DFT results

r2SCAN meta-GGA run on Mg3Pd2Ga (space group P4/mmm) finished: energy above the hull (EAH) = 59 meV/atom, cohesive energy of the solid = 3.24 eV atom⁻¹, DOS at the Fermi level = 0.30 per eV per atom, bare electronic specific heat coefficient γ = 4.26 mJ/(mol K²), ρ = 5.95 g/cm3
PBEsol+DMFT run on La3CoSn (space group Pm-3m) finished: Sommerfeld coefficient = 9.320 mJ/(mol K²)
r2SCAN+rVV10 run on TaSbS4 (space group P2/m) finished: energy above the hull (EAH) = 31 meV/atom, cohesive energy of the solid = 4.63 eV atom⁻¹, DOS at the Fermi level = 0.15 per eV per atom, bare electronic specific heat coefficient γ = 2.16 mJ/(mol K²), ρ = 5.18 g/cm3, heat of formation with spin-orbit effects included = -0.719 eV atom⁻¹
PET-OMAD-S (machine-learned potential) run on AuAg (space group P-6m2) finished: standard entropy at 298.15 K = 89.04 J/(mol K)
r2SCAN meta-GGA run on HfTaRu2 (space group Fm-3m) finished: energy above the hull (EAH) = 56 meV/atom, cohesive energy of the solid = 7.32 eV atom⁻¹, DOS at the Fermi level = 0.76 per eV per atom, bare electronic specific heat coefficient γ = 7.16 mJ/(mol K²), ρ = 14.37 g/cm3, heat of formation with spin-orbit effects included = -0.602 eV atom⁻¹
r2SCAN meta-GGA run on HfTaMo (space group Imma) finished: energy above the hull (EAH) = 13 meV/atom, cohesive energy of the solid = 6.77 eV atom⁻¹, DOS at the Fermi level = 0.98 per eV per atom, bare electronic specific heat coefficient γ = 6.96 mJ/(mol K²), ρ = 13.38 g/cm3, heat of formation with spin-orbit effects included = -0.123 eV atom⁻¹
PBEsol+DMFT run on AlCo3 (space group R-3m) finished: Sommerfeld coefficient = 52.48 mJ/(mol K²)
r2SCAN+rVV10 run on amorphous Al60La33Mg7 oxynitride with 21% N (remark: a learned potential made the glass) finished: vibrational entropy (300 K) = 2.16 k_B per atom, zero-point energy (ZPE) = 76.4 meV/atom
r2SCAN meta-GGA run on MgRhF6 (space group P312) finished: Cv(50 K) = 23.2 J/(mol K), Cv(100 K) = 70.4 J/(mol K), Cv(200 K) = 133.6 J/(mol K), Cv(298 K) = 162.4 J/(mol K), Cv(600 K) = 188.8 J/(mol K), Cv(1000 K) = 195.2 J/(mol K)
r2SCAN meta-GGA run on O3-NaVS2 (space group R-3m) finished: phonon entropy at 50 K = 6.0 J/(mol K), phonon entropy at 100 K = 28.8 J/(mol K), phonon entropy at 200 K = 76.4 J/(mol K), phonon entropy at 298 K = 110.8 J/(mol K), phonon entropy at 600 K = 177.2 J/(mol K), phonon entropy at 1000 K = 227.6 J/(mol K)
PET-OMAD-S (machine-learned potential) run on antiperovskite Y3SnC finished: wavenumber of the lowest-lying optical phonon at the Brillouin zone centre (negative if imaginary) = 109.9 cm-1, mean linear expansion coefficient α at room temperature = 8.678 ×10⁻⁶ K⁻¹, Grüneisen constant γ at room temperature = 1.326, constant-pressure heat capacity (Cp) at room temperature = 114.50 J/(mol K), standard entropy at 298.15 K = 163.15 J/(mol K)
r2SCAN meta-GGA run on amorphous Mo58N33Ti9 (remark: a learned potential made the glass; some cells are partly ordered) finished: DOS at the Fermi level = 0.51 per eV per atom, Sommerfeld constant from the bare density of states = 1.4 ×10⁻⁴ k_B/K per atom
r2SCAN meta-GGA run on MnSc7Cl12 (space group R-3) finished: energy above the hull (EAH) = 30 meV/atom, cohesive energy of the solid = 4.34 eV atom⁻¹, DOS at the Fermi level = 0.34 per eV per atom, bare electronic specific heat coefficient γ = 16.2 mJ/(mol K²), ρ = 2.81 g/cm3
PBEsol+DMFT run on VTe2 (vanadium ditelluride) (space group R3m), on the lattice of TaTe2 finished: Sommerfeld coefficient = 22.128 mJ/(mol K²)
r2SCAN+rVV10 run on Sr2Au2BiSb (space group P-6m2) finished: energy above the hull (EAH) = 6 meV/atom, cohesive energy of the solid = 3.72 eV atom⁻¹, DOS at the Fermi level = 0.03 per eV per atom, bare electronic specific heat coefficient γ = 0.48 mJ/(mol K²), ρ = 8.73 g/cm3, heat of formation with spin-orbit effects included = -0.900 eV atom⁻¹
r2SCAN meta-GGA run on Sr3Au4Al4 (space group Immm) finished: energy above the hull (EAH) = 14 meV/atom, cohesive energy of the solid = 3.72 eV atom⁻¹, DOS at the Fermi level = 0.41 per eV per atom, bare electronic specific heat coefficient γ = 10.6 mJ/(mol K²), ρ = 7.86 g/cm3, heat of formation with spin-orbit effects included = -0.696 eV atom⁻¹
PBEsol+DMFT run on Co2NiIn2 (space group R3m), on the lattice of Co2NiAl2 finished: Sommerfeld coefficient = 37.945 mJ/(mol K²)
r2SCAN meta-GGA run on Lu5Pb3 (space group P63/mcm) finished: energy above the hull (EAH) = 0.0 meV/atom, cohesive energy of the solid = 4.35 eV atom⁻¹, DOS at the Fermi level = 0.49 per eV per atom, bare electronic specific heat coefficient γ = 9.28 mJ/(mol K²), ρ = 11.49 g/cm3, heat of formation with spin-orbit effects included = -0.603 eV atom⁻¹
a learned potential, harmonic, on a structure that the potential relaxed and DFT didn't run on Hf4B2BiS (space group P-6m2) finished: ω_upper/ω_lower of the lowest phonon gap (MLIP, 1 if none) = 1.34, vibrational zero-point energy calculated with a machine learning force field = 47.6 meV/atom, vibrational entropy at 298 K by a learned potential = 230.4 J/(mol K)
r2SCAN meta-GGA run on Ca6Sn2NF (space group Fm-3m) finished: phonon entropy at 50 K = 32 J/(mol K), phonon entropy at 100 K = 109 J/(mol K), phonon entropy at 200 K = 236 J/(mol K), phonon entropy at 298 K = 325 J/(mol K), phonon entropy at 600 K = 491 J/(mol K), phonon entropy at 1000 K = 617 J/(mol K)
r2SCAN+rVV10 run on Cs6Au2I2Br (space group C2/m) finished: energy above the hull (EAH) = 82 meV/atom, cohesive energy of the solid = 2.59 eV atom⁻¹, DOS at the Fermi level = 0.05 per eV per atom, bare electronic specific heat coefficient γ = 1.2 mJ/(mol K²), ρ = 4.17 g/cm3, heat of formation with spin-orbit effects included = -1.042 eV atom⁻¹
r2SCAN meta-GGA run on Ti2Pd8Zn (space group C2/m) finished: energy above the hull (EAH) = 90 meV/atom, cohesive energy of the solid = 4.49 eV atom⁻¹, DOS at the Fermi level = 0.59 per eV per atom, bare electronic specific heat coefficient γ = 15.2 mJ/(mol K²), ρ = 10.25 g/cm3
r2SCAN meta-GGA run on YPb3 (space group Pm-3m) finished: energy above the hull (EAH) = 17 meV/atom, cohesive energy of the solid = 3.51 eV atom⁻¹, DOS at the Fermi level = 0.66 per eV per atom, bare electronic specific heat coefficient γ = 6.20 mJ/(mol K²), ρ = 10.28 g/cm3, heat of formation with spin-orbit effects included = -0.392 eV atom⁻¹; vs expt.: formation enthalpy = -112.1 kJ/mol, or -0.2905 eV/atom (direct isoperibol calorimetry)
PBEsol+DMFT run on PdZnAs (space group F-43m) finished: Sommerfeld coefficient = 2.490 mJ/(mol K²)
DFT (PBEsol) run on RhCu2Al4 (space group Cmmm) finished: wavenumber of the lowest-lying optical phonon at the Brillouin zone centre (negative if imaginary) = 100.3 cm-1, mean linear expansion coefficient α at room temperature = 11.00 ×10⁻⁶ K⁻¹, Grüneisen constant γ at room temperature = 1.725, constant-pressure heat capacity (Cp) at room temperature = 161.00 J/(mol K), standard entropy at 298.15 K = 186.76 J/(mol K)
r2SCAN meta-GGA run on Ca2MgNi2 (space group C2/c) finished: energy above the hull (EAH) = 37 meV/atom, cohesive energy of the solid = 3.12 eV atom⁻¹, DOS at the Fermi level = 0.45 per eV per atom, bare electronic specific heat coefficient γ = 5.35 mJ/(mol K²), ρ = 3.49 g/cm3
PET-MAD, harmonic, on a structure that the potential relaxed and DFT didn't run on BiSc2F3 (space group P4mm) finished: ω_upper/ω_lower of the lowest phonon gap (MLIP, 1 if none) = 1.02, vibrational zero-point energy calculated with a machine learning force field = 40.8 meV/atom, vibrational entropy at 298 K by a learned potential = 184.2 J/(mol K)
r2SCAN meta-GGA run on SrAl2Ge2 (space group I4/mmm) finished: energy above the hull (EAH) = 78 meV/atom, cohesive energy of the solid = 3.76 eV atom⁻¹, DOS at the Fermi level = 0.12 per eV per atom, bare electronic specific heat coefficient γ = 1.40 mJ/(mol K²), ρ = 4.26 g/cm3
r2SCAN meta-GGA run on MnFeSi2 (space group Fm-3m) finished: energy above the hull (EAH) = 131 meV/atom, cohesive energy of the solid = 4.51 eV atom⁻¹, DOS at the Fermi level = 0.56 per eV per atom, bare electronic specific heat coefficient γ = 5.24 mJ/(mol K²), ρ = 6.70 g/cm3
PBEsol+DMFT run on PdNi2AsTe (space group P21/m) finished: Sommerfeld coefficient = 8.535 mJ/(mol K²)
r2SCAN+U run on CuFeAsO6 (space group C2/c) finished: phonon entropy at 50 K = 6.3 J/(mol K), phonon entropy at 100 K = 27.9 J/(mol K), phonon entropy at 200 K = 84.6 J/(mol K), phonon entropy at 298 K = 140.4 J/(mol K), phonon entropy at 600 K = 270.0 J/(mol K), phonon entropy at 1000 K = 378.0 J/(mol K)
r2SCAN meta-GGA run on CaAu3In3 (space group Pmmn) finished: energy above the hull (EAH) = 9 meV/atom, cohesive energy of the solid = 3.31 eV atom⁻¹, DOS at the Fermi level = 0.32 per eV per atom, bare electronic specific heat coefficient γ = 5.25 mJ/(mol K²), ρ = 10.12 g/cm3, heat of formation with spin-orbit effects included = -0.526 eV atom⁻¹